Computed values

Q: What does vdW-DF-cx give for hcp Cd?
A: The unit cell volume (2 atoms) is 42.15 Å³.

Q: What does DFT (r2SCAN) give for Sr2LaMg9 (R-3m)?
A: The unit-cell volume (hexagonal axes) is 1036 Å³, the number of formula units Z is 3 and the volume per atom is 28.78 Å³.

Q: What does r2SCAN+D3(BJ) give for WMo2S6 (P-6m2)?
A: The conventional cell volume (9 atoms) is 165.9 Å³ and the volume per atom is 18.43 Å³.

Q: What does MACE-MPA-0 (machine-learned potential) give for BaLaFeRuO6 (I-4)?
A: The volume of the unit cell is 260.3 Å³, the number of atoms in the cell is 20 and the volume per atom is 13.01 Å³.

Task: estimate the DFT (r2SCAN) result for Y8GeSe3S3 (R-3m).
Answer: unit cell volume (hexagonal axes) 1084 Å³ and number of formula units Z 3

Q: What does DFT (r2SCAN) give for Sr4Cu2O7 (Cmmm)?
A: The cell volume V is 429.8 Å³ and the number of formula units Z is 2.

Task: estimate the DFT (r2SCAN) result for MgF2 (I4/m).
Answer: cell volume 321.6 Å³ and number of atoms in the cell 24

Q: What does PET-OMAD-S (machine-learned potential) give for WAlO4 (P2_1/c)?
A: The unit cell volume is 121.8 Å³ and the number of atoms in the cell is 12.

Q: What does r2SCAN+rVV10 give for chalcopyrite LiInSe2 (I-42d)?
A: The volume of the conventional unit cell (Z = 4) is 414.2 Å³.

Q: What does DFT (r2SCAN) give for SrTiNiAs2 (I-4m2)?
A: The volume of the conventional unit cell is 203.1 Å³, the number of atoms in the cell is 10 and the volume per atom is 20.31 Å³.

Task: estimate the LAK result for Np (Im-3m).
Answer: unit cell volume (2 atoms) 35.16 Å³ and volume per atom 17.58 Å³

Task: estimate the DFT (r2SCAN) result for Co3W4N8 (P6_3/mmc).
Answer: unit-cell volume (30 atoms) 299.7 Å³

Q: What does hybrid DFT (HSE06) give for MnPSe (Pmn2_1)?
A: The unit cell volume is 84.79 Å³ and the number of atoms in the cell is 6.

Q: What does DFT (LDA) give for TiW (Cmmm)?
A: The volume of the conventional unit cell is 61.10 Å³, the number of atoms in the cell is 4 and the volume per atom is 15.27 Å³.

Q: What does CAM-B3LYP give for SnO2 (Ima2)?
A: The volume of the conventional unit cell (Z = 8) is 682.8 Å³.

Q: What does PET-OMAD-S (machine-learned potential) give for NbMoN2 (P6_3/mmc)?
A: The volume of the conventional unit cell (Z = 2) is 81.53 Å³.

Q: What does PET-MAD (a learned potential that was trained on r2SCAN), at its own relaxed structure and not DFT's give for rhombohedral GaF3?
A: The volume of the unit cell (hexagonal axes, 24 atoms) is 274.8 Å³.

Task: estimate the DFT (LDA) result for Sc3Zr3CoBi2 (P-62m).
Answer: unit cell volume (9 atoms) 189.2 Å³ and volume per atom 21.02 Å³

Q: What does PET-OMAD-S (machine-learned potential) give for Sn3N4 (I-43d)?
A: The unit cell volume (Z = 4) is 411.1 Å³.

Q: What does DFT-PBEsol give for Sr4Zn2SbAsBi2 (Cm)?
A: The cell volume is 623.5 Å³ and the number of formula units Z is 2.

Task: estimate the GFN1-xTB (tight binding) result for Sn4Si3C (P3m1).
Answer: unit cell volume (8 atoms) 186.9 Å³ and volume per atom 23.36 Å³

Q: What does DFT-PBEsol give for Os2TiAl (Fm-3m)?
A: The volume of the unit cell is 222.7 Å³ and the number of formula units Z is 4.

Task: estimate the rVV10 result for 1T-ZrS2 (P-3m1).
Answer: volume of the unit cell 69.22 Å³ and number of atoms in the cell 3

Q: What does EAM (force field) give for B2 CoAl?
A: The cell volume V (Z = 1) is 26.15 Å³.

Task: estimate the PET-OMat-S (machine-learned potential) result for PtNiGe (Pm).
Answer: cell volume 172.5 Å³ and number of atoms in the cell 12

Q: What does MACE-MPA-0 (machine-learned potential) give for SrMg2Sb2O8 (P-3)?
A: The unit-cell volume is 233.3 Å³ and the number of formula units Z is 1.

Q: What does DFT (r2SCAN) give for Ti6Pt5Zn (C2/m)?
A: The unit-cell volume is 368.9 Å³, the number of atoms in the cell is 24 and the volume per atom is 15.37 Å³.

Q: What does LAK give for cubic KZnF3?
A: The unit cell volume is 66.70 Å³ and the number of atoms in the cell is 5.

Task: estimate the DFT (r2SCAN) result for luzonite-type InGa3P4.
Answer: cell volume V 172.3 Å³ and number of formula units Z 1

Task: estimate the r2SCAN-L result for YSc3In2N6 (P3m1).
Answer: unit cell volume 148.3 Å³ and number of atoms in the cell 12

Q: What does DFT-PBEsol give for TiTaMn4 (P-3m1)?
A: The unit cell volume (12 atoms) is 149.2 Å³ and the volume per atom is 12.43 Å³.

Q: What does DFT-PBEsol give for CdGeAs4N2 (P-6m2)?
A: The unit-cell volume is 132.0 Å³ and the number of atoms in the cell is 8.